DFT results

Q: What does PET-OMat-S (machine-learned potential) give for LiCrBr4 in I-4?
A: The unit cell volume is 418.7 Å³ and the number of atoms in the cell is 12.

Task: estimate the r2SCAN meta-GGA result for Si3O6N in Cmc21.
Answer: cell volume 1230 Å³, number of atoms in the cell 80 and volume per atom 15.38 Å³

Task: estimate the r2SCAN+rVV10 result for Mg4BAsSe4 in Cmc2_1.
Answer: volume of the unit cell 3046 Å³, number of atoms in the cell 160 and volume per atom 19.04 Å³

Task: estimate the DFT (PBE) result for Ni3ZnB2 in C2/m.
Answer: volume of the conventional unit cell (24 atoms) 227.3 Å³